Q: What does HSE06 with spin–orbit coupling give for n-type conduction in Ba₄Hf₃O₁₀ (No. 139)?
A: The maximum power factor divided by relaxation time at 300 K with a Seebeck coefficient magnitude of at least 100 μV/K is 10 ×10¹⁰ W/(m K² s).

Task: estimate the HSE06 with spin–orbit coupling result for holes in Li8CeO6 (R-3).
Answer: (S²σ/τ)_max at T = 300 K 22 ×10¹⁰ W/(m K² s), (S²σ/τ)_max at T = 600 K 24 ×10¹⁰ W/(m K² s) and (S²σ/τ)_max at T = 900 K 22 ×10¹⁰ W/(m K² s)

Task: estimate the HSE06 with spin–orbit coupling result for p-type transport in In₃AsSe₃ (No. 31).
Answer: (S²σ/τ)_max at T = 300 K 7.9 ×10¹⁰ W/(m K² s), (S²σ/τ)_max at T = 600 K 15 ×10¹⁰ W/(m K² s) and (S²σ/τ)_max at T = 900 K 21 ×10¹⁰ W/(m K² s)

Task: estimate the r2SCAN with spin–orbit coupling result for p-type transport in beta-SrGe(PO₄)₂.
Answer: (S²σ/τ)_max at T = 300 K 16 ×10¹⁰ W/(m K² s), (S²σ/τ)_max at T = 600 K 30 ×10¹⁰ W/(m K² s) and (S²σ/τ)_max at T = 900 K 38 ×10¹⁰ W/(m K² s)

Q: What does r2SCAN with spin–orbit coupling give for p-type transport in ordered Mg₀.₇₅Cd₀.₁₂₅Zn₀.₁₂₅O (No. 123)?
A: The (S²σ/τ)_max at T = 300 K is 6.9 ×10¹⁰ W/(m K² s), the (S²σ/τ)_max at T = 600 K is 13 ×10¹⁰ W/(m K² s) and the (S²σ/τ)_max at T = 900 K is 26 ×10¹⁰ W/(m K² s).

Task: estimate the r2SCAN with spin–orbit coupling result for p-type transport in cesium tetrachloroaurate (CsAuCl₄) (No. 15).
Answer: (S²σ/τ)_max at T = 300 K 13 ×10¹⁰ W/(m K² s) and (S²σ/τ)_max at T = 900 K 17 ×10¹⁰ W/(m K² s)

Q: What does r2SCAN with spin–orbit coupling give for electrons in Cd2Sn2SbP3 (C2) (remark: The undoped crystal's own electrons and holes change the coefficient by 10 μV/K or more up to 10¹⁸ per cm³ at 900 K, and the second set's often at heavier doping and lower temperature too. Those values hang on the gap, and on giving electrons and holes the same relaxation time. r2SCAN usually makes a gap too narrow. HSE06 gives these bands a gap of 0.79 eV)?
A: The maximum power factor divided by relaxation time at 300 K with a Seebeck coefficient magnitude of at least 100 μV/K is 0.84 ×10¹⁰ W/(m K² s) and the maximum power factor divided by relaxation time at 600 K with a Seebeck coefficient magnitude of at least 100 μV/K is 2.4 ×10¹⁰ W/(m K² s).

Q: What does HSE06 with spin–orbit coupling give for n-type conduction in BiGa₂OF₇ (No. 44)?
A: The (S²σ/τ)_max at T = 300 K is 14 ×10¹⁰ W/(m K² s), the (S²σ/τ)_max at T = 600 K is 28 ×10¹⁰ W/(m K² s) and the (S²σ/τ)_max at T = 900 K is 33 ×10¹⁰ W/(m K² s).

Task: estimate the HSE06 with spin–orbit coupling result for p-type transport in Ti₃Ni₄Sb₄ (No. 121).
Answer: (S²σ/τ)_max at T = 300 K 19 ×10¹⁰ W/(m K² s), (S²σ/τ)_max at T = 600 K 46 ×10¹⁰ W/(m K² s) and (S²σ/τ)_max at T = 900 K 66 ×10¹⁰ W/(m K² s)

Q: What does r2SCAN with spin–orbit coupling give for p-type transport in AgPSe₃F₆ (No. 12)?
A: The (S²σ/τ)_max at T = 300 K is 7.1 ×10¹⁰ W/(m K² s), the (S²σ/τ)_max at T = 600 K is 18 ×10¹⁰ W/(m K² s) and the (S²σ/τ)_max at T = 900 K is 24 ×10¹⁰ W/(m K² s).

Task: estimate the HSE06 with spin–orbit coupling result for n-type conduction in RbSb₄F₁₃ (No. 87).
Answer: (S²σ/τ)_max at T = 300 K 9.4 ×10¹⁰ W/(m K² s), (S²σ/τ)_max at T = 600 K 17 ×10¹⁰ W/(m K² s) and (S²σ/τ)_max at T = 900 K 21 ×10¹⁰ W/(m K² s)

Q: What does HSE06 with spin–orbit coupling give for holes in Sr2VN3 (Cmce)?
A: The (S²σ/τ)_max at T = 300 K is 14 ×10¹⁰ W/(m K² s), the (S²σ/τ)_max at T = 600 K is 26 ×10¹⁰ W/(m K² s) and the (S²σ/τ)_max at T = 900 K is 34 ×10¹⁰ W/(m K² s).